Simulation summary

1. FeOsAl4 [No. 26]: HSE06 (remark: another spin order may be lower) net magnetic moment 2.08 μB/formula unit
2. LuMnN2 [No. 122]: r2SCAN net magnetic moment 0.00 μB/formula unit
3. ZrTi5 [No. 65]: r2SCAN net magnetic moment 0.00 μB/formula unit
4. Pt3SnO8 [No. 14]: r2SCANh net magnetic moment 0.00 μB/formula unit
5. Ag3Co5 [No. 25]: mTASK (remark: another spin order may be lower) net magnetic moment 9.91 μB/formula unit
6. silver antimony sulfide [No. 91]: r2SCAN net magnetic moment 0.00 μB/formula unit
7. MnO2 [Fd-3m]: PBE (remark: other calculations of this phase find no net moment) net magnetic moment 3.0 μB/formula unit
8. Tl3Cr4F13 [I4/mmm]: r2SCAN net magnetic moment 0.00 μB/formula unit